Simulation summary

Cd2AuGaSe4 in #121
functional: DFT (r2SCAN)
unit cell volume (Z = 2): 426.7 Å³

CrB-type YGe
functional: DFT (PBEsol)
unit cell volume: 180.3 Å³
number of formula units Z: 4
volume per atom: 22.54 Å³

Zn3Se2Te in #156
functional: DFT (PBEsol)
unit cell volume (12 atoms): 290.2 Å³

Cs2PuTa3O12 in #166
functional: DFT (r2SCAN)
unit cell volume (hexagonal axes): 887.2 Å³
number of formula units Z: 3
volume per atom: 16.43 Å³

ordered W0.75Mo0.25S2 in #187
functional: PBE+D3(BJ)
unit cell volume (12 atoms): 208.4 Å³

Na6BiH2Cl in #31
functional: r2SCAN+rVV10
unit cell volume: 411.0 Å³
number of formula units Z: 2
volume per atom: 20.55 Å³

Ca3Ru6Ga2Ge4 in #139
functional: DFT (r2SCAN)
unit cell volume (30 atoms): 543.9 Å³
volume per atom: 18.13 Å³

aluminum in #225
functional: optB88-vdW
unit cell volume: 66.71 Å³
number of atoms in the cell: 4